DFT results

r2SCAN predicts that La4IrSb (space group P21/m) has a formation energy relative to the convex hull of 90 meV per atom, an atomization energy per atom of 5.05 eV atom⁻¹, a N(E_F) of 0.84 per eV per atom, an unrenormalised electronic heat capacity coefficient of 11.88 mJ/(mol K²), a density ρ of 7.34 g/cm^3 and a SOC-corrected formation energy of -0.813 eV atom⁻¹.
r2SCAN predicts that orthorhombic Au5LaPd6 (space group #71) has a formation energy relative to the convex hull of 36 meV per atom, an atomization energy per atom of 4.16 eV atom⁻¹, a N(E_F) of 0.24 per eV per atom, an unrenormalised electronic heat capacity coefficient of 6.7 mJ/(mol K²), a density ρ of 14.11 g/cm^3 and a SOC-corrected formation energy of -0.354 eV atom⁻¹.